Ba₂AuSb (space group Fm3̄m, no. 225) by r2SCAN -> lowest optical phonon at the zone centre (negative if imaginary) 40.19 cm⁻¹, mean linear thermal expansion coefficient at 300 K 20.32 10⁻⁶/K, mean Grüneisen parameter at 300 K 1.817, heat capacity at constant pressure at 300 K 102.08 J/(mol K), entropy at 298.15 K 223.44 J/(mol K)
A15 Cr₃Ge, uniaxially strained by -1% along [111] by PBEsol+DMFT -> electronic heat capacity coefficient γ 9.164 mJ/(mol K²)